First-principles data

Formula & Space group & Functional & Remark & Result \\
\hline
copper(II) metaborate & I-42d, no. 122 & B3LYP & - & total spin moment 0.67 μB/formula unit \\
Dy1 Fe2 Ge2 & I4/mmm, tetragonal & r2SCAN meta-GGA & 4f moments left out & net magnetic moment 5.27 μB per formula unit \\
tetragonal Zn$_{6}$NbMn & P4/mmm & DFT (PBEsol) & another spin order may be lower & magnetic moment per formula unit 1.94 μB \\
Heusler GaHfNi$_{2}$ & - & DFT (PBE) & - & net magnetisation per formula unit 0.00 μ_B \\
rhombohedral Co$_{4}$Fe$_{3}$ & R-3m & r2SCAN meta-GGA & - & total spin moment per formula unit 15.83 μB \\
alpha-CaAlF5 & C2/c & r2SCAN meta-GGA & - & magnetic moment per formula unit 0.00 μB \\
trigonal Ta$_{3}$IrLa$_{2}$O$_{12}$ & P-31m & r2SCANh & - & M$_{tot}$ 0.00 μB per formula unit \\
orthorhombic AmMn$_{2}$Sr$_{3}$O$_{8}$ & Amm2 & r2SCAN+U & - & magnetic moment 13.00 μB per formula unit \\
orthorhombic NiFe$_{3}$ & Immm & mBEEF & - & total magnetic moment per formula unit 9.04 μB \\
Ni2Rh & P21/m & r2SCAN meta-GGA & - & magnetic moment 2.4 μB per formula unit \\
triclinic AmV$_{2}$P$_{4}$O$_{14}$ & P-1 & r2SCAN+U & - & M$_{tot}$ 11.00 μB per formula unit \\
Na3Fe4O8 & R-3m & r2SCAN meta-GGA & - & M$_{tot}$ 1.00 μB per formula unit \\
tetragonal InYBa$_{2}$O$_{3}$ & P4/nmm & r2SCAN meta-GGA & - & net magnetic moment 0.00 μB per formula unit \\
orthorhombic CuRb$_{2}$Sb & Cmcm & r2SCAN+rVV10 & - & magnetic moment 0.00 μB per formula unit \\
Mo2O2BrCl5 & Pc & r2SCAN+U+rVV10 & the magnetic order is undecided & net moment 2.0 μB/formula unit \\
Ti2TcPd & Fm-3m & DFT (PBE) & - & total magnetic moment per formula unit 0.00 μB \\